Computed values

Compound & Symmetry & Functional & Result \\
\hline
Hf8FeZn2 & C2/m & r2SCAN & energy above the convex hull 79 meV per atom; cohesive energy per atom 5.38 eV per atom; DOS at the Fermi level 0.59 per eV per atom; γ_band 15.4 mJ/(mol K²); crystal density 12.45 g/cm^3; E_form (SOC) -0.069 eV per atom \\
ordered Hf0.5Zr2.5Zn2 & P4/mmm, No. 123 & r2SCAN & energy above the convex hull 19 meV per atom; cohesive energy per atom 4.31 eV per atom; DOS at the Fermi level 0.56 per eV per atom; γ_band 6.60 mJ/(mol K²); crystal density 7.70 g/cm^3; E_form (SOC) -0.245 eV per atom \\
Ba3Ge2Si2 & C2/m, No. 12 & r2SCAN & energy above the convex hull 58 meV per atom; cohesive energy per atom 3.86 eV per atom; DOS at the Fermi level 0.32 per eV per atom; γ_band 5.25 mJ/(mol K²); crystal density 4.74 g/cm^3 \\
CaY3Ni14 & R3m & r2SCAN & energy above the convex hull 2 meV per atom; cohesive energy per atom 4.71 eV per atom; DOS at the Fermi level 0.76 per eV per atom; γ_band 32.2 mJ/(mol K²); crystal density 7.54 g/cm^3 \\
BaMgAg & Pnma & r2SCAN & energy above the convex hull 17 meV per atom; cohesive energy per atom 2.40 eV per atom; DOS at the Fermi level 0.76 per eV per atom; γ_band 5.37 mJ/(mol K²); crystal density 4.82 g/cm^3 \\
YZrMn4Ge4 & P4/mmm, No. 123 & r2SCAN & energy above the convex hull 58 meV per atom; cohesive energy per atom 4.31 eV per atom; DOS at the Fermi level 0.49 per eV per atom; γ_band 11.5 mJ/(mol K²); crystal density 6.66 g/cm^3 \\
Y2Au3Si & Pmm2, No. 25 & r2SCAN & energy above the convex hull 50 meV per atom; cohesive energy per atom 4.73 eV per atom; DOS at the Fermi level 0.40 per eV per atom; γ_band 5.70 mJ/(mol K²); crystal density 10.54 g/cm^3; E_form (SOC) -0.901 eV per atom \\
YTaFe4 & F-43m & r2SCAN & energy above the convex hull 100 meV per atom; cohesive energy per atom 5.07 eV per atom; DOS at the Fermi level 0.59 per eV per atom; γ_band 8.34 mJ/(mol K²); crystal density 9.11 g/cm^3; E_form (SOC) 0.049 eV per atom \\
Ag3AlF8 & P1 & r2SCAN & energy above the convex hull 73 meV per atom; cohesive energy per atom 3.69 eV per atom; DOS at the Fermi level 0.07 per eV per atom; γ_band 1.9 mJ/(mol K²); crystal density 4.41 g/cm^3 \\
Ni4Pt5 & I4/mmm, No. 139 & r2SCAN & energy above the convex hull 41 meV per atom; cohesive energy per atom 5.31 eV per atom; DOS at the Fermi level 1.19 per eV per atom; γ_band 25.11 mJ/(mol K²); crystal density 16.61 g/cm^3; E_form (SOC) -0.079 eV per atom \\
Mg2Rh5B3 & P4/mbm, No. 127 & r2SCAN & energy above the convex hull 0.0 meV per atom; cohesive energy per atom 5.48 eV per atom; DOS at the Fermi level 0.26 per eV per atom; γ_band 6.1 mJ/(mol K²); crystal density 8.49 g/cm^3 \\
Ti2Fe3Ge & R-3m, No. 166 & r2SCAN & energy above the convex hull 25 meV per atom; cohesive energy per atom 4.90 eV per atom; DOS at the Fermi level 0.36 per eV per atom; γ_band 5.16 mJ/(mol K²); crystal density 6.91 g/cm^3 \\
Sc2Mo4Al3C3 & Cmcm, No. 63 & r2SCAN & energy above the convex hull 0.0 meV per atom; cohesive energy per atom 5.81 eV per atom; DOS at the Fermi level 0.56 per eV per atom; γ_band 15.8 mJ/(mol K²); crystal density 5.77 g/cm^3 \\
Ta2Nb2In & C2/m & r2SCAN & energy above the convex hull 48 meV per atom; cohesive energy per atom 6.25 eV per atom; DOS at the Fermi level 0.89 per eV per atom; γ_band 10.45 mJ/(mol K²); crystal density 11.73 g/cm^3; E_form (SOC) -0.016 eV per atom \\
WRhIr2 & Ama2, No. 40 & r2SCAN & energy above the convex hull 0.0 meV per atom; cohesive energy per atom 7.26 eV per atom; DOS at the Fermi level 0.58 per eV per atom; γ_band 5.52 mJ/(mol K²); crystal density 19.47 g/cm^3; E_form (SOC) -0.344 eV per atom \\
Sc4Sb3 & C2/m & r2SCAN & energy above the convex hull 11 meV per atom; cohesive energy per atom 4.42 eV per atom; DOS at the Fermi level 0.60 per eV per atom; γ_band 9.94 mJ/(mol K²); crystal density 5.17 g/cm^3; E_form (SOC) -1.025 eV per atom \\
MgNiRhAl & F-43m, No. 216 & r2SCAN & energy above the convex hull 34 meV per atom; cohesive energy per atom 4.49 eV per atom; DOS at the Fermi level 0.44 per eV per atom; γ_band 4.12 mJ/(mol K²); crystal density 6.70 g/cm^3 \\
Pd6InO8 & Fm-3m, No. 225 & r2SCAN & energy above the convex hull 0.0 meV per atom; cohesive energy per atom 4.12 eV per atom; DOS at the Fermi level 0.44 per eV per atom; γ_band 15.5 mJ/(mol K²); crystal density 6.79 g/cm^3 \\
MgRuIrSi & F-43m, No. 216 & r2SCAN & energy above the convex hull 21 meV per atom; cohesive energy per atom 5.51 eV per atom; DOS at the Fermi level 0.30 per eV per atom; γ_band 2.80 mJ/(mol K²); crystal density 10.87 g/cm^3; E_form (SOC) -0.543 eV per atom \\
Sc2MgZn & P4/mmm & r2SCAN & energy above the convex hull 11 meV per atom; cohesive energy per atom 3.03 eV per atom; DOS at the Fermi level 0.99 per eV per atom; γ_band 9.32 mJ/(mol K²); crystal density 3.56 g/cm^3 \\
Sc6RuRh5 & Cmmm, No. 65 & r2SCAN & energy above the convex hull 0.0 meV per atom; cohesive energy per atom 5.82 eV per atom; DOS at the Fermi level 0.24 per eV per atom; γ_band 6.7 mJ/(mol K²); crystal density 7.44 g/cm^3 \\
PdAuBi & I4mm & r2SCAN & energy above the convex hull 111 meV per atom; cohesive energy per atom 3.36 eV per atom; DOS at the Fermi level 0.36 per eV per atom; γ_band 2.58 mJ/(mol K²); crystal density 14.12 g/cm^3; E_form (SOC) -0.021 eV per atom \\
RhPd3 & I4/mmm, No. 139 & r2SCAN & energy above the convex hull 58 meV per atom; cohesive energy per atom 4.38 eV per atom; DOS at the Fermi level 0.87 per eV per atom; γ_band 8.20 mJ/(mol K²); crystal density 11.87 g/cm^3 \\
CaLaPt10Sb2 & R-3, No. 148 & r2SCAN & energy above the convex hull 25 meV per atom; cohesive energy per atom 5.54 eV per atom; DOS at the Fermi level 0.67 per eV per atom; γ_band 22.1 mJ/(mol K²); crystal density 15.15 g/cm^3; E_form (SOC) -0.654 eV per atom \\